Computed values

- non-crystalline FeAlSiB (atomic ratio Fe:Al:Si:B = 60:19:7:14): r2SCAN meta-GGA (remark: a learned potential made the glass) specific heat capacity in the harmonic approximation at 100 K 0.248 J g⁻¹ K⁻¹, specific heat capacity in the harmonic approximation at 150 K 0.363 J g⁻¹ K⁻¹, specific heat capacity in the harmonic approximation at 200 K 0.433 J g⁻¹ K⁻¹, specific heat capacity in the harmonic approximation at 250 K 0.478 J g⁻¹ K⁻¹, specific heat capacity in the harmonic approximation at 300 K 0.506 J g⁻¹ K⁻¹, specific heat capacity in the harmonic approximation at 400 K 0.540 J g⁻¹ K⁻¹
- amorphous Sb50Se25Te25: r2SCAN+rVV10 (remark: a learned potential made the glass) specific heat capacity in the harmonic approximation at 500 K 0.220 J g⁻¹ K⁻¹, specific heat capacity in the harmonic approximation at 600 K 0.220 J g⁻¹ K⁻¹
- La–Zr–O glass (35.3 at.% La, 3.9 at.% Zr and 60.8 at.% O): r2SCAN+rVV10 (remark: a learned potential made the glass) specific heat capacity in the harmonic approximation at 100 K 0.177 J g⁻¹ K⁻¹, specific heat capacity in the harmonic approximation at 150 K 0.247 J g⁻¹ K⁻¹, specific heat capacity in the harmonic approximation at 200 K 0.293 J g⁻¹ K⁻¹, specific heat capacity in the harmonic approximation at 250 K 0.323 J g⁻¹ K⁻¹, specific heat capacity in the harmonic approximation at 300 K 0.342 J g⁻¹ K⁻¹, specific heat capacity in the harmonic approximation at 400 K 0.365 J g⁻¹ K⁻¹
- Ta–Zr–O glass (18.5 at.% Ta, 11.8 at.% Zr and 69.7 at.% O): r2SCAN+rVV10 (remark: a learned potential made the glass) specific heat capacity in the harmonic approximation at 100 K 0.141 J g⁻¹ K⁻¹, specific heat capacity in the harmonic approximation at 150 K 0.210 J g⁻¹ K⁻¹, specific heat capacity in the harmonic approximation at 200 K 0.265 J g⁻¹ K⁻¹, specific heat capacity in the harmonic approximation at 250 K 0.305 J g⁻¹ K⁻¹, specific heat capacity in the harmonic approximation at 300 K 0.335 J g⁻¹ K⁻¹, specific heat capacity in the harmonic approximation at 400 K 0.375 J g⁻¹ K⁻¹
- amorphous Sn29Al25In24Ga22 oxide: r2SCAN+rVV10 (remark: a learned potential made the glass) specific heat capacity in the harmonic approximation at 100 K 0.171 J g⁻¹ K⁻¹, specific heat capacity in the harmonic approximation at 150 K 0.263 J g⁻¹ K⁻¹, specific heat capacity in the harmonic approximation at 200 K 0.338 J g⁻¹ K⁻¹, specific heat capacity in the harmonic approximation at 250 K 0.395 J g⁻¹ K⁻¹, specific heat capacity in the harmonic approximation at 300 K 0.437 J g⁻¹ K⁻¹, specific heat capacity in the harmonic approximation at 400 K 0.493 J g⁻¹ K⁻¹
- amorphous Sb40Se47S13: r2SCAN+rVV10 (remark: a learned potential made the glass) specific heat capacity in the harmonic approximation at 100 K 0.205 J g⁻¹ K⁻¹, specific heat capacity in the harmonic approximation at 150 K 0.238 J g⁻¹ K⁻¹, specific heat capacity in the harmonic approximation at 200 K 0.253 J g⁻¹ K⁻¹, specific heat capacity in the harmonic approximation at 250 K 0.261 J g⁻¹ K⁻¹, specific heat capacity in the harmonic approximation at 300 K 0.266 J g⁻¹ K⁻¹, specific heat capacity in the harmonic approximation at 400 K 0.271 J g⁻¹ K⁻¹
- In–Mg–W–O glass (18.9 at.% In, 11.3 at.% Mg, 7.5 at.% W and 62.3 at.% O): r2SCAN+rVV10 (remark: a learned potential made the glass) specific heat capacity in the harmonic approximation at 100 K 0.172 J g⁻¹ K⁻¹, specific heat capacity in the harmonic approximation at 150 K 0.253 J g⁻¹ K⁻¹, specific heat capacity in the harmonic approximation at 200 K 0.315 J g⁻¹ K⁻¹, specific heat capacity in the harmonic approximation at 250 K 0.361 J g⁻¹ K⁻¹, specific heat capacity in the harmonic approximation at 300 K 0.394 J g⁻¹ K⁻¹, specific heat capacity in the harmonic approximation at 400 K 0.437 J g⁻¹ K⁻¹
- GaAsSe glass (atomic ratio Ga:As:Se = 19:36:45): r2SCAN+rVV10 (remark: a learned potential made the glass) specific heat capacity in the harmonic approximation at 100 K 0.222 J g⁻¹ K⁻¹, specific heat capacity in the harmonic approximation at 150 K 0.270 J g⁻¹ K⁻¹, specific heat capacity in the harmonic approximation at 200 K 0.292 J g⁻¹ K⁻¹, specific heat capacity in the harmonic approximation at 250 K 0.305 J g⁻¹ K⁻¹, specific heat capacity in the harmonic approximation at 300 K 0.312 J g⁻¹ K⁻¹, specific heat capacity in the harmonic approximation at 400 K 0.319 J g⁻¹ K⁻¹